Simulation summary

Ga2AlB2N5 in Imm2, at 6 GPa by HSE06 hybrid DFT → theoretical bandgap 4.20 eV